PET-OMat, harmonic, on a structure that the potential relaxed and DFT didn't predicts that Ba2NiAlN3 (#14) has an upper-to-lower edge frequency ratio of the lowest phonon band gap (machine-learning potential, 1 if no gap) of 1.09, a ZPE (MLIP) of 55.2 meV per atom and a vibrational contribution to the entropy at T = 298 K (ML potential) of 188.3 J/(mol K). r²SCAN gives Cu9Au2Ge (#123) an energy above hull (E_hull) of 16 meV per atom, a cohesive energy E_c of 3.83 eV/atom, a density of states at the Fermi energy of 0.30 per eV per atom, a Sommerfeld constant without mass enhancement of 8.4 mJ/(mol K²), a crystallographic density D_x of 11.21 g/cc and a formation energy per atom including spin-orbit coupling of -0.020 eV/atom. r²SCAN+rVV10 predicts that Sr4CaS5 (#139) has a heat capacity C_v at 50 K of 64 J/(mol K), a heat capacity C_v at 100 K of 156 J/(mol K), a heat capacity C_v at 200 K of 218 J/(mol K), a heat capacity C_v at 298 K of 235 J/(mol K), a heat capacity C_v at 600 K of 246 J/(mol K) and a heat capacity C_v at 1000 K of 248 J/(mol K). r²SCAN+U predicts that CoP2O6 (C2/c) has a S_vib(50 K) of 9.0 J/(mol K), a S_vib(100 K) of 35.1 J/(mol K), a S_vib(200 K) of 91.8 J/(mol K), a S_vib(298 K) of 142.2 J/(mol K), a S_vib(600 K) of 260.1 J/(mol K) and a S_vib(1000 K) of 362.7 J/(mol K). r²SCAN predicts that RuAl (R-3m) has an average linear CTE at 300 K of 7.610 10⁻⁶/K, a macroscopic Grüneisen parameter at 300 K of 1.802, a molar heat capacity at constant pressure and 300 K of 45.78 J/(mol K) and a standard entropy at 298.15 K of 50.84 J/(mol K). r²SCAN gives La6Zn23Ge (Fm-3m) an energy above hull (E_hull) of 60 meV per atom, a cohesive energy E_c of 2.39 eV/atom, a density of states at the Fermi energy of 0.37 per eV per atom, a Sommerfeld constant without mass enhancement of 26.4 mJ/(mol K²) and a crystallographic density D_x of 7.01 g/cc. r²SCAN predicts that Nb2CSb MAX phase has an energy above hull (E_hull) of 65 meV per atom, a cohesive energy E_c of 6.23 eV/atom, a density of states at the Fermi energy of 0.52 per eV per atom, a Sommerfeld constant without mass enhancement of 4.92 mJ/(mol K²), a crystallographic density D_x of 8.31 g/cc and a formation energy per atom including spin-orbit coupling of -0.477 eV/atom. r²SCAN gives LaAgGa2Al4 (#123) an energy above hull (E_hull) of 0.0 meV per atom, a cohesive energy E_c of 3.73 eV/atom, a density of states at the Fermi energy of 0.25 per eV per atom, a Sommerfeld constant without mass enhancement of 4.80 mJ/(mol K²) and a crystallographic density D_x of 5.23 g/cc. r²SCAN predicts that YWFe6Co5 (Imm2) has an energy above hull (E_hull) of 195 meV per atom, a cohesive energy E_c of 4.88 eV/atom, a density of states at the Fermi energy of 0.64 per eV per atom, a Sommerfeld constant without mass enhancement of 19.6 mJ/(mol K²), a crystallographic density D_x of 8.83 g/cc and a formation energy per atom including spin-orbit coupling of 0.020 eV/atom. r²SCAN+rVV10 gives La4InSb2 (I-42d) an energy above hull (E_hull) of 21 meV per atom, a cohesive energy E_c of 4.67 eV/atom, a density of states at the Fermi energy of 0.86 per eV per atom, a Sommerfeld constant without mass enhancement of 14.14 mJ/(mol K²), a crystallographic density D_x of 6.59 g/cc and a formation energy per atom including spin-orbit coupling of -1.076 eV/atom. r²SCAN gives Er6Cu16Al7 (#225) an energy above hull (E_hull) of 0.0 meV per atom, a density of states at the Fermi energy of 0.45 per eV per atom, a Sommerfeld constant without mass enhancement of 31.0 mJ/(mol K²) and a crystallographic density D_x of 8.14 g/cc. r²SCAN gives Pd2SnS3 (#164) an energy above hull (E_hull) of 115 meV per atom, a cohesive energy E_c of 3.76 eV/atom, a density of states at the Fermi energy of 0.45 per eV per atom, a Sommerfeld constant without mass enhancement of 6.36 mJ/(mol K²), a crystallographic density D_x of 6.11 g/cc and a formation energy per atom including spin-orbit coupling of -0.372 eV/atom. r²SCAN+rVV10 gives KSmSe2 (#166) a heat capacity C_v at 50 K of 41.2 J/(mol K), a heat capacity C_v at 100 K of 76.8 J/(mol K), a heat capacity C_v at 200 K of 93.2 J/(mol K), a heat capacity C_v at 298 K of 96.8 J/(mol K), a heat capacity C_v at 600 K of 98.8 J/(mol K) and a heat capacity C_v at 1000 K of 99.6 J/(mol K). r²SCAN gives TiTaMn4 (#216) a cohesive energy E_c of 4.33 eV/atom, a density of states at the Fermi energy of 0.88 per eV per atom, a Sommerfeld constant without mass enhancement of 12.48 mJ/(mol K²), a crystallographic density D_x of 9.14 g/cc and a formation energy per atom including spin-orbit coupling of -0.071 eV/atom. r²SCAN gives InGa4Bi (#191) an energy above hull (E_hull) of 168 meV per atom, a cohesive energy E_c of 2.53 eV/atom, a density of states at the Fermi energy of 0.41 per eV per atom, a Sommerfeld constant without mass enhancement of 5.76 mJ/(mol K²), a crystallographic density D_x of 7.23 g/cc and a formation energy per atom including spin-orbit coupling of 0.133 eV/atom. r²SCAN gives Ta6VAl (Pm-3) an energy above hull (E_hull) of 57 meV per atom, a cohesive energy E_c of 7.09 eV/atom, a density of states at the Fermi energy of 0.93 per eV per atom, a Sommerfeld constant without mass enhancement of 17.52 mJ/(mol K²), a crystallographic density D_x of 13.98 g/cc and a formation energy per atom including spin-orbit coupling of -0.090 eV/atom. PBEsol+DMFT gives RhCo3Ni2Ga6 (#139) an electronic specific heat coefficient of 30.50 mJ/(mol K²). PBEsol+DMFT predicts that Re3VS4Te4 (R3m) (on the lattice of Re3SnS4Te4) has an electronic specific heat coefficient of 11.20 mJ/(mol K²). PBEsol+DMFT predicts that WRu3C4 (#160) has an electronic specific heat coefficient of 8.504 mJ/(mol K²). r²SCAN predicts that La4GaSiN (#63) has an energy above hull (E_hull) of 76 meV per atom, a cohesive energy E_c of 4.85 eV/atom, a density of states at the Fermi energy of 0.49 per eV per atom, a Sommerfeld constant without mass enhancement of 8.12 mJ/(mol K²) and a crystallographic density D_x of 5.67 g/cc. r²SCAN gives Ca2Au7Zn12 (P-6) an energy above hull (E_hull) of 0.0 meV per atom, a cohesive energy E_c of 2.55 eV/atom, a density of states at the Fermi energy of 0.34 per eV per atom, a Sommerfeld constant without mass enhancement of 17.0 mJ/(mol K²), a crystallographic density D_x of 10.14 g/cc and a formation energy per atom including spin-orbit coupling of -0.385 eV/atom. r²SCAN gives chalcopyrite copper thiogallate (CuGaS2) a heat capacity C_v at 50 K of 24.0 J/(mol K), a heat capacity C_v at 100 K of 50.8 J/(mol K), a heat capacity C_v at 200 K of 79.6 J/(mol K), a heat capacity C_v at 298 K of 89.6 J/(mol K), a heat capacity C_v at 600 K of 97.2 J/(mol K) and a heat capacity C_v at 1000 K of 98.8 J/(mol K). As measured, it has a heat capacity of 89.2 J/(mol K) (single crystal). r²SCAN gives Ba2Pt4Sn3As (#115) an energy above hull (E_hull) of 69 meV per atom, a cohesive energy E_c of 4.78 eV/atom, a density of states at the Fermi energy of 0.50 per eV per atom, a Sommerfeld constant without mass enhancement of 11.9 mJ/(mol K²), a crystallographic density D_x of 10.44 g/cc and a formation energy per atom including spin-orbit coupling of -0.805 eV/atom. r²SCAN gives PrMnB4 (Pbam) an energy above hull (E_hull) of 60 meV per atom, a density of states at the Fermi energy of 0.25 per eV per atom, a Sommerfeld constant without mass enhancement of 3.60 mJ/(mol K²), a crystallographic density D_x of 6.19 g/cc and a net magnetic moment excluding 4f moments of 0.00 μB per formula unit. r²SCAN gives Ag5As (#38) an energy above hull (E_hull) of 86 meV per atom, a cohesive energy E_c of 2.78 eV/atom, a density of states at the Fermi energy of 0.26 per eV per atom, a Sommerfeld constant without mass enhancement of 3.72 mJ/(mol K²) and a crystallographic density D_x of 9.62 g/cc. r²SCAN predicts that FeCo2 (#139) has an energy above hull (E_hull) of 147 meV per atom, a cohesive energy E_c of 4.71 eV/atom, a density of states at the Fermi energy of 0.68 per eV per atom, a Sommerfeld constant without mass enhancement of 4.80 mJ/(mol K²) and a crystallographic density D_x of 8.65 g/cc. r²SCAN predicts that CaCuO2 (Cmmm) has an energy above hull (E_hull) of 102 meV per atom, a cohesive energy E_c of 4.82 eV/atom, a density of states at the Fermi energy of 0.11 per eV per atom, a Sommerfeld constant without mass enhancement of 1.08 mJ/(mol K²) and a crystallographic density D_x of 4.69 g/cc. r²SCAN predicts that Ta2Ni5 (#72) has an energy above hull (E_hull) of 85 meV per atom, a cohesive energy E_c of 5.85 eV/atom, a density of states at the Fermi energy of 0.95 per eV per atom, a Sommerfeld constant without mass enhancement of 15.61 mJ/(mol K²), a crystallographic density D_x of 12.49 g/cc and a formation energy per atom including spin-orbit coupling of -0.254 eV/atom. r²SCAN+rVV10 gives UPu2Cl8 (#12) an energy above hull (E_hull) of 52 meV per atom, a cohesive energy E_c of 4.57 eV/atom, a density of states at the Fermi energy of 0.83 per eV per atom, a Sommerfeld constant without mass enhancement of 21.6 mJ/(mol K²) and a crystallographic density D_x of 6.33 g/cc. PBEsol+DMFT gives ReNbS4 (R3m) (on the lattice of ReVS4) an electronic specific heat coefficient of 11.442 mJ/(mol K²). r²SCAN predicts that La2Pt4CuSb3 (#115) has an energy above hull (E_hull) of 21 meV per atom, a cohesive energy E_c of 5.15 eV/atom, a density of states at the Fermi energy of 0.39 per eV per atom, a Sommerfeld constant without mass enhancement of 9.1 mJ/(mol K²), a crystallographic density D_x of 11.36 g/cc and a formation energy per atom including spin-orbit coupling of -0.906 eV/atom. r²SCAN predicts that Sr2CuAu3Sn4 (#115) has an energy above hull (E_hull) of 12 meV per atom, a cohesive energy E_c of 3.61 eV/atom, a density of states at the Fermi energy of 0.35 per eV per atom, a Sommerfeld constant without mass enhancement of 8.3 mJ/(mol K²), a crystallographic density D_x of 8.85 g/cc and a formation energy per atom including spin-orbit coupling of -0.537 eV/atom.